Calculated properties

| Crystal | Space group | Case | Method | Result | measured |
|---|---|---|---|---|---|
| TiO$_{2}$ (titanium(IV) oxide) | P2$_{1}$/c, monoclinic | - | r²SCAN | mass per unit volume 4.30 g/cc; energy above the convex hull of competing phases 13 meV per atom; crystal binding energy relative to isolated atoms 6.77 eV/atom | TiO2 (phase not stated): cohesive energy 6.45 eV per atom (heats of formation); TiO2 (rutile, P42/mnm): density 4.3 g/cm³ (298 K) |
| Rb$_{9}$Ni$_{8}$O$_{17}$ | Imm2, orthorhombic | - | r2SCAN+U | maximum atomic magnetic moment μ$_{max}$ 0.92 μ_B; net magnetization 0.15 T; FM stabilisation energy against the most favourable competing order 1 meV per magnetic atom | - |
| Li$_{4}$Ni$_{3}$W$_{2}$O$_{11}$ | P1, triclinic | - | r2SCAN+U | mass per unit volume 6.31 g/cc; energy above the convex hull of competing phases 62 meV per atom | - |
| Li$_{2}$SnTeI$_{2}$ | I4/mmm, tetragonal | - | r2SCAN+rVV10 | mass per unit volume 4.88 g/cc; energy above the convex hull of competing phases 31 meV per atom; crystal binding energy relative to isolated atoms 2.99 eV/atom | - |
| ThVO$_{4}$ | I4$_{1}$/amd, tetragonal | temperature: 1200 | PET-OMat, by classical dynamics at 300 K | linear thermal expansion coefficient at 300 K from molecular dynamics with a universal interatomic potential 4.0 10⁻⁶/K | - |
| Li$_{2}$PdO$_{2}$ | Immm, orthorhombic | -2.25% uniaxial strain along [010], other dimensions held | PBE0@PBE | calculated direct band gap 4.400 eV | - |
| ScGaIn$_{2}$O$_{6}$ | R3, rhombohedral | - | PBEsol | heat of formation -2.2 eV/atom | - |
| stishovite (silicon(IV) oxide) | - | at 2 GPa | PBE | electron effective mass 0.47 m₀ | SiO2 (amorphous): electron mass 0.5 m_e (film, tunnelling effective mass, thermally grown thin oxide, Fowler-Nordheim tunnelling) |